First-principles data

At the r²SCAN level, monoclinic Na$_2$TaNbN$_4$ (No. 10) shows a convex hull distance ΔE$_{hull}$ of 7 meV atom⁻¹, a cohesion energy of 5.51 eV per atom, a mass per unit volume of 6.56 g/cm^3 and a ΔH$_f$ (incl. SOC) of -1.049 eV per atom.
At the r2SCAN+rVV10 level, R-3m RbPrSe2(10-14) on R-3m AgScO2(01-12) shows an ideal work of separation of 0.66 J/m², a shortest interfacial contact distance of 2.30 angstrom and an interfacial dipole of -0.16 eV.
According to r²SCAN, orthorhombic Ti$_2$Rh$_5$Pt (No. 55) has an electronic density of states N(E$_F$) with SO coupling of 0.62 per eV per atom and an E$_{coh}$ with spin-orbit coupling of 5.83 eV per atom.
According to r²SCAN, HfTaNbC3 (C2/c) has a mass per unit volume of 11.69 g/cm^3, an energy relative to competing phases of 4 meV atom⁻¹, a cohesion energy of 8.10 eV per atom and a total density of states (TDOS) at E$_F$ of 0.27 per eV per atom.
According to PBEsol, PbMgAsO4F (C2/c) has an effective mass of electrons of 1.00 mₑ.
According to r²SCAN, tetragonal Zr$_2$CrNi$_9$ (No. 123) has an on-site magnetic moment m_Cr of 2.68 Bohr magnetons.
At the r2SCAN+U level, FeScO3 (P63/mmc) shows a mean Bader atomic volume of iron of 8.4 Å³, a mean Bader atomic volume of scandium of 8.5 Å³ and a mean Bader atomic volume of oxygen of 13.2 Å³.
According to r²SCAN, monoclinic Ca$_3$Sc$_8$ThO$_{16}$ (No. 6) has a heat of formation of -3.63 eV per atom.
At the PET-OMat-S (machine-learned potential) level, hexagonal BaAu$_5$ (No. 191) shows a heat of formation of -0.46 eV per atom.
At the r2SCAN with spin–orbit coupling level, orthorhombic Ag$_2$SnTe$_2$S (No. 36) (remark: The undoped crystal's own electrons and holes change the coefficient by 10 μV/K or more up to 10¹⁹ per cm³ at 300 K, up to 10²⁰ at 600 K and up to 10²⁰ at 900 K, and the second set's often at heavier doping and lower temperature too. Those values, of which some even have their sign reversed, hang on the gap, and on giving electrons and holes the same relaxation time. r2SCAN usually makes a gap too narrow. HSE06 gives these bands a gap of 0.52 eV) shows a Seebeck coefficient S$_a$ of the undoped material at 300 K of -170 μV K⁻¹, a Seebeck coefficient S$_a$ of the undoped material at 600 K of -111 μV K⁻¹, a Seebeck coefficient S$_a$ of the undoped material at 900 K of -92 μV K⁻¹, a thermoelectric power of the undoped crystal parallel to the b axis at 300 K of -202 μV K⁻¹, a thermoelectric power of the undoped crystal parallel to the b axis at 600 K of -108 μV K⁻¹ and a thermoelectric power of the undoped crystal parallel to the b axis at 900 K of -83 μV K⁻¹.
According to r²SCAN, tetragonal Hf$_4$NiAs (No. 97) has an absolute value of the nuclear quadrupole coupling constant of nickel of 4.56 MHz, a frequency of the uppermost Ni NQR line of 2.28 MHz, an electric field gradient V$_{zz}$ at As of 9.37 ×10²¹ V/m², a quadrupole asymmetry parameter for arsenic of 0.00, an absolute value of the nuclear quadrupole coupling constant of arsenic of 70.4 MHz and a frequency of the uppermost As NQR line of 35.2 MHz.
At the SCAN level, monoclinic C$_8$H$_6$S$_2$ (No. 14) (+1.5% uniaxial strain along [001], other dimensions held) shows an effective mass of electrons of 2.95 mₑ.